Q: What does r2SCAN+rVV10 give for InSe3 in P1 (temperature: 600 K)?
A: The lattice contribution to the thermal conductivity parallel to a is 1.1 W/m·K, the b-direction phonon thermal conductivity kph is 0.40 W/m·K and the lattice part of the thermal conductivity along c is 0.57 W/m·K.

Q: What does r2SCAN+rVV10 give for the (102) surface plane of HfSe3 in P2_1/m?
A: The surface energy γ is 0.31 J/m^2.

Q: What does r²SCAN give for ordered BaZr0.5Ti0.5S3 in R-3m (remark: has imaginary modes; may be too low, without LO-TO splitting)?
A: The phonon cutoff frequency is 461 cm-1.

Q: What does r²SCAN give for N3Ti2Zr in Immm?
A: The magnetic moment is 0.00 μB per atom.

Task: estimate the r2SCAN+rVV10 result for AuRbS in Cmcm (temperature: 300 K).
Answer: lattice heat conductivity 1.3 W/m·K, κL (isotopically pure) 1.3 W/m·K, lattice thermal conductivity including grain-boundary scattering (100 nm grains) 1.1 W/m·K, lattice contribution to the thermal diffusivity 0.96 mm²/s, isochoric volumetric heat capacity 1.36 MJ/(m³ K) and anharmonic phonon linewidth as a percentage of phonon frequency (weighted by heat capacity) 3.4

Q: What does r2SCAN+rVV10 give for I-42d CuInTe2(110) on C2/c SrAl4O7(001)?
A: The ideal work of separation is 0.86 J/m^2, the minimum atom–atom distance between film and substrate is 2.09 Å and the interface dipole is 0.70 eV.

Q: What does r²SCAN give for CaBi2O4 in C2/m?
A: The ε_inf is 4.58, the ionic dielectric constant is 21.5, the refraction index is 2.14, the refractive index anisotropy (Δn) is 0.355, the below-gap reflectance is 0.132 and the electronic polarisability is 15.8 Å³ per formula unit.

Q: What does r²SCAN give for jeppeite (K2O13Ti6) in C2/m?
A: The ⟨q_Bader⟩(K) is 0.87 e, the ⟨q_Bader⟩(Ti) is 2.33 e and the ⟨q_Bader⟩(O) is -1.21 e.

Q: What does r2SCAN shifted to the HSE06 gap give for Na4Sc3TcO8 in R-3m?
A: The computed onset–gap separation (E_onset − E_gap) is 0.18 eV, the direct absorption onset at α = 10 μm⁻¹ is 2.09 eV and the theoretical maximum power conversion efficiency of a 0.5 μm thick solar cell from direct absorption is 10.1 %.

Task: estimate the r²SCAN result for Fe4Pt in I4/m.
Answer: N(EF) 0.53 per eV per atom

Q: What does PBEsol+SOC give for Co5GaMoRh in Pmmm?
A: The electronic DOS in a window of about ±0.4 eV centered on the Fermi energy is 1.257 states/eV per atom, the largest on-site spin moment is 0.916 Bohr magnetons and the maximum absolute m_orb over all atomic sites is 0.054 Bohr magnetons.

Q: What does r2SCAN+rVV10 give for P4/mmm BaNb4O6(100) on Pmmn Cu3Ge(001)?
A: The ideal work of separation is 2.21 J/m^2, the minimum atom–atom distance between film and substrate is 2.62 Å and the contact potential difference Φ(BaNb4O6) − Φ(Cu3Ge) is -1.31 eV.